First-principles data

compound  case  method  remark  zero-phonon line (ZPL) for hole capture at q = -1 [eV]  structural relaxation energy after a defect of charge -1 captures a hole [eV]  mean phonon energy ħω for hole capture at q = -1 [meV]  lower bound to the Huang-Rhys S factor for hole capture at a centre in charge state -1  classical nonradiative hole-trapping barrier (defect charge -1 before capture) [eV]  emission peak energy for radiative hole capture in charge state -1 [eV]
corundum (Al2O3)  rhodium substituting for aluminum (Rh_Al)  DD-RSH-CAM  further charges may be stable  6.41  1.65  81  20.4  3.43  4.76
orthorhombic Sc2W3O12  scandium on the tungsten site (Sc_W), crystallographic site 8d, x/a = 0.14, y/b = 0.4, z/c = 0.38  r2SCAN with HSE06 band edges  further charges may be stable  3.05  1.20  61  19.7  0.72  1.85